Computed values

BaNi2(PO4)2 [No. 148], at a temperature of 300 K | r2SCAN+U | a-axis κ_ph within one 100 nm crystallite 4.8 W m-1 K-1 | lattice thermal conductivity along the b axis within a single 100 nm grain 4.8 W m-1 K-1 | c-axis κ_ph within one 100 nm crystallite 1.6 W m-1 K-1
Y2TeSeF2 [No. 12] | r²SCAN | harmonic average of the effective mass of holes over crystal directions 0.371 m_0 | highest phonon frequency at q = 0 for the cell used in the calculation 433.2 cm-1 | ΔE_mix vs. R-3m YSeF and R-3m YTeF 9.501 meV atom⁻¹